We ran DFT (PBEsol) on monoclinic Ni3Sn2Sb2 (Cm) and found that its average bond length from Sb to its 5 closest atoms is 2.637 angstrom.